First-principles data

At the HSE06 level, Br2 Hf1 I4 Tl2 (C2/m) shows a computed bandgap of 3.0 eV.
At the r2SCAN+rVV10 level, Hg3CdSe4 (I-42m) shows a shear modulus G of 12.8 GPa, a Young's modulus (Y) of 35.4 GPa, a transverse contraction ratio of 0.38, a theoretical density of 7.41 g/cm3, a modulus of hydrostatic compression of 51.0 GPa and an A^U of 1.6.
According to HSE06+SOC, the InP$_{0.9375}$As$_{0.0625}$/Ga$_{0.5625}$In$_{0.4375}$As heterojunction grown on InP(001) has a conduction band step from InP0.9375As0.0625 to Ga0.5625In0.4375As of -0.272 eV, a valence band step from Ga0.5625In0.4375As to InP0.9375As0.0625 of -0.410 eV, a computed band gap E$_{g}$ of InP0.9375As0.0625 of 1.31 eV and a computed band gap E$_{g}$ of Ga0.5625In0.4375As of 0.627 eV.
At the r2SCAN+U level, K1 Mn1 O4 Rb2 (Imm2) shows an O 2p electron count per atom (filled states) of 5.0 and an oxygen 2p band centre (filled states only, valence band top at zero) of -2.80 eV.